Crystal, Symmetry, System, Method, Remark, Result
ScAsO4, I41/a, -, r2SCAN, -, atomic volume 10.3 A^3/atom
tetragonal Mo3TiV4, "P4/mmm, #123", -, r2SCAN, -, free-carrier plasma energy without interband screening 6.42 eV; energy of the lowest plasmon mode 10.82 eV; negative of the ratio of the real to the imaginary part of the permittivity at 633 nm 0.01; solar-weighted absorptance of an optically thick sample 35 %; luminous transmittance of a 10 nm thick film 16 %; spectral width of the hyperbolic regime 0.00 eV
rhombohedral MgO24P6Ti4, "R-3, #148", -, r2SCAN, -, optical dielectric constant 3.56; ionic dielectric constant 8.74; index of refraction 1.89; birefringence magnitude 0.061; below-bandgap Fresnel reflectance 0.094; optical polarizability 48.0 Å³ per formula unit
monoclinic Al3Ga3InP4Sb3, "Cm, #8", +3% biaxial strain in the (001) plane, PBEsol, -, "computed direct gap E_g,dir 0.336 eV"
orthorhombic Mg3O4Zn, "Pmmm, #47", at 300 K, r2SCAN, -, phonon frequency below which 50% of the heat is carried for a grain size of 100 nm 221 1/cm; phonon frequency below which 90% of the heat is carried for a grain size of 100 nm 420 1/cm
monoclinic Co4Ni8Pt, "C2/m, #12", "(1 0 0) face, 11.7 Å film", HSE12s, "doubtful: the cells may be in different spin or electronic states, so their differences needn't come from the stated change", magnetic moment 1.30 Bohr magnetons per atom
monoclinic BaFeMn2O9Si2, "C2, #5", -, r²SCAN+U, -, Ba-projected ⟨ω_ph⟩ 106 1/cm; Mn-projected ⟨ω_ph⟩ 208 1/cm; Fe-projected ⟨ω_ph⟩ 272 1/cm; Si-projected ⟨ω_ph⟩ 594 1/cm; O-projected ⟨ω_ph⟩ 464 1/cm
orthorhombic RhSc2Y, "Immm, #71", -, r2SCAN, -, yttrium 4d density of states at the Fermi energy per eV per yttrium atom 0.83; scandium 3d density of states at the Fermi energy per eV per scandium atom 1.07; rhodium 4d density of states at the Fermi energy per eV per rhodium atom 0.26
orthorhombic AuIn4La2Li, "Amm2, #38", -, LDA, doubtful: it includes the strain energy of another functional's geometry, ΔH_f -0.53 eV atom⁻¹
hexagonal AgSiSm, "P-62m, #189", "(10-10) face, terminated by half a plane of AgSiSm, with Ag beneath", r2SCAN, -, mean of the two principal surface stresses (tension positive) 0.2 N/m
tetragonal In2N4ScY, "P4/mmm, #123", -, revM11, -, computed electronic band gap 5.71 eV
cubic Fe5Nb4Sb4, "P-43m, #215", (2 2 1) face, r2SCAN, -, surface formation energy 1.71 J/m²
Sc6RuPt5, Cmmm, -, r2SCAN, -, imaginary part of the interband dielectric function at 0.5 eV 60; imaginary part of the interband dielectric function at 0.75 eV 25; imaginary part of the interband dielectric function at 1 eV 14; imaginary part of the interband dielectric function at 1.25 eV 9.4; imaginary part of the interband dielectric function at 1.5 eV 8.5; imaginary part of the interband dielectric function at 2 eV 8.3
cubic Bi3Eu4, "I-43d, #220", -, r²SCAN+rVV10, -, magnitude of the Bi quadrupole coupling constant 144 MHz; highest-frequency Bi NQR line 23.9 MHz
La3AgGa3Ge2, P-62m, -, r2SCAN, -, germanium 4p density of states at the Fermi energy per eV per germanium atom 0.35
w-AlN, -, Vac_Al-Sc_Al, r2SCAN, Sc_Al–v_Al can rearrange into a lower defect, minimum computed energy of the pair at 4.37 Å relative to the pair at its shortest separation (total charge -3) 0.30 eV